{"compound": "BN", "space_group": "P-6m2", "method": "r2SCAN+rVV10", "unit cell volume [Å³]": 35.24, "number of atoms in the cell": 4}
{"compound": "VCr8", "space_group": "I4/mmm", "method": "DFT-r2SCAN", "unit cell volume (Z = 2) [Å³]": 232.9}
{"compound": "WAlN2", "space_group": "P3m1", "method": "DFT-PBEsol", "unit cell volume [Å³]": 44.14, "number of formula units Z": 1}
{"compound": "MgPtAgZn", "space_group": "F-43m", "method": "DFT-r2SCAN", "unit cell volume (Z = 4) [Å³]": 248.6}
{"compound": "Rb2SbSeCl5", "space_group": "I4mm", "method": "DFT-PBEsol", "unit cell volume (18 atoms) [Å³]": 530.0}
{"compound": "double perovskite strontium copper tellurate", "method": "DFT-r2SCAN", "unit cell volume (20 atoms) [Å³]": 251.0}
{"compound": "CaSn2Zn3O6", "space_group": "P4mm", "method": "DFT (LDA)", "unit cell volume (12 atoms) [Å³]": 181.7, "volume per atom [Å³]": 15.14}
{"compound": "Ti2TaMo3", "space_group": "P4mm", "method": "DFT-PBEsol", "unit cell volume [Å³]": 94.69, "number of atoms in the cell": 6}